crystal & symmetry & case & functional & remark & defect formation energy at mid-gap [eV] \\
\hline
hexagonal Cs$_2$Ni$_3$S$_4$ & #194 & oxygen incorporated on the sulfur sublattice, Wyck. 4e, frac. coords 0 0 0.15, defect's lowest-energy growth limit & r²SCAN+rVV10 with HSE06 band edges & - & 0.78 \\
monoclinic Al$_4$O$_8$Si & #12 & magnesium incorporated on the aluminum sublattice, 4i site at (0.24, 0, 0.64), under the growth conditions most favorable for the defect & r²SCAN with HSE06 band edges & further charges may be stable & -0.12 \\
monoclinic As$_2$Ga$_2$Sr & #10 & selenium incorporated on the arsenic sublattice, Wyckoff position 2n (0.26, 0.5, 0.53), chemical-potential limit that minimizes the defect formation energy & r²SCAN with HSE06 band edges & - & 1.59 \\
strontianite (CO$_3$Sr) & - & copper at an interstitial site, under the most favorable growth conditions for the defect & r²SCAN with HSE06 band edges & further charges may be stable & 2.71 \\
orthorhombic CuNiS$_3$Sb & #19 & nickel-on-antimony antisite defect, under the most favorable growth conditions for the defect & r²SCAN with HSE06 band edges & further charges may be stable & 0.93 \\
orthorhombic Dy$_2$S$_4$Zn & #62 & fluorine incorporated on the sulfur sublattice, 4c site (0.07, 0.25, 0.74), most favorable growth conditions for this defect & r²SCAN with HSE06 band edges & - & 0.80 \\
trigonal MoSSe & #164 & rhenium incorporated on the molybdenum sublattice, under the most favorable growth conditions for the defect & r²SCAN+rVV10 with HSE06 band edges & - & 0.76 \\
TiSn2O4 & P42/mbc & interstitial Sn, in the growth that favours it most & r²SCAN with HSE06 band edges & further charges may be stable & 2.81 \\
weberite Ca$_2$O$_7$Sb$_2$ & - & promethium incorporated on the calcium sublattice, 4c site (0.25, 0.25, 0.25), most favorable growth conditions for this defect & r²SCAN with HSE06 band edges & - & -1.17 \\
RbNa2BO3 & Pmmn & F on O's site, site 2b at 0.25 0.75 0.96, in the growth that favours it most & r²SCAN with HSE06 band edges & - & 0.83 \\
α-S$_3$Tb$_2$ & - & magnesium incorporated on the terbium sublattice, 4c site (0.01, 0.25, 0.19), most favorable growth conditions for this defect & r²SCAN with HSE06 band edges & - & 1.06 \\
MgSc2S4 & Fd-3m & interstitial S, in the growth that favours it most & r²SCAN with HSE06 band edges & - & 1.34 \\
monoclinic KO$_3$P & #14 & carbon incorporated on the oxygen sublattice, Wyck. 4e, frac. coords 0.16 0.04 0.14, defect's lowest-energy growth limit & r²SCAN with HSE06 band edges & - & 3.82 \\
orthorhombic ordered Mg$_{0.5}$Cd$_{0.5}$Te & #31 & nickel incorporated on the magnesium sublattice, under the most favorable growth conditions for the defect & r²SCAN+rVV10 with HSE06 band edges & - & 0.93 \\
ScAlTeO6 & P-31c & F on O's site, in the growth that favours it most & r²SCAN with HSE06 band edges & further charges may be stable & 0.86 \\
cubic double perovskite Ba$_2$MgO$_6$W & - & aluminum incorporated on the magnesium sublattice, under the most favorable growth conditions for the defect & r²SCAN with HSE06 band edges & further charges may be stable & -0.71 \\
perovskite GaO$_3$Y & #62 & gallium self-interstitial, under the most favorable growth conditions for the defect & r²SCAN with HSE06 band edges & further charges may be stable & 3.60 \\
orthorhombic BiMgSbSr$_2$ & #36 & aluminum incorporated on the magnesium sublattice, under the most favorable growth conditions for the defect & r²SCAN+rVV10 with HSE06 band edges & - & 0.31 \\
tetragonal Al$_2$BeN$_4$Si & #121 & carbon incorporated on the nitrogen sublattice, under the most favorable growth conditions for the defect & r²SCAN with HSE06 band edges & - & 2.52 \\
monoclinic Cd$_2$HgS$_3$ & #9 & erbium incorporated on the mercury sublattice, under the most favorable growth conditions for the defect & r²SCAN+rVV10 with HSE06 band edges & - & 0.62 \\
cubic Cu$_3$Sb$_4$Tb$_3$ & #220 & terbium-on-copper antisite defect, under the most favorable growth conditions for the defect & r²SCAN with HSE06 band edges & further charges may be stable & 5.67 \\
Ga4Sb3As & I-42m & C on Sb's site, site 4d at 0 0.5 0.25, in the growth that favours it most & r²SCAN+rVV10 with HSE06 band edges & - & 1.81 \\
orthorhombic AsMg$_2$N$_3$ & #36 & terbium incorporated on the magnesium sublattice, in equilibrium with the competing phases the host would decompose into & r²SCAN with HSE06 band edges & - & 1.35 \\
orthorhombic Ag$_3$AsS$_4$ & #31 & sulfur-on-arsenic antisite defect, under the most favorable growth conditions for the defect & r²SCAN with HSE06 band edges & - & 1.76 \\
Ruddlesden–Popper Nd$_2$O$_5$S$_2$Ti$_2$ & - & oxygen-on-sulfur antisite defect, under the most favorable growth conditions for the defect & r²SCAN with HSE06 band edges & - & 0.66 \\
monoclinic N$_2$SiSr & #14 & silicon-on-nitrogen antisite defect, Wyck. 4e, frac. coords 0.28 0.73 0.12, defect's lowest-energy growth limit & r²SCAN with HSE06 band edges & further charges may be stable & 4.14 \\
hexagonal Y2O2S & P-3m1 & S on O's site, in the growth that favours it most & r²SCAN with HSE06 band edges & - & 1.72 \\
alpha-GaN & - & chromium at an interstitial site, under the most favorable growth conditions for the defect & r²SCAN with HSE06 band edges & further charges may be stable & 5.20 \\
tetragonal F$_4$SrZn & #88 & yttrium incorporated on the strontium sublattice, under the most favorable growth conditions for the defect & r²SCAN with HSE06 band edges & - & -1.13 \\
BaZn2(PO4)2 & P21/c & F on O's site, site 4e at 0.44 0.65 0.62, in the growth that favours it most & r²SCAN with HSE06 band edges & - & 0.52 \\
monoclinic CdS$_3$Zn$_2$ & #9 & sulfur self-interstitial, under the most favorable growth conditions for the defect & r²SCAN with HSE06 band edges & - & 2.01 \\
zinc-blende GeSi & F-43m & Er on Si's site, in the growth that favours it most & r²SCAN with HSE06 band edges & - & 3.59 \\